Fe3NiB4 [Pm] / PET-OMat-S (machine-learned potential) / unit cell volume: 63.46 Å³ / number of formula units Z: 1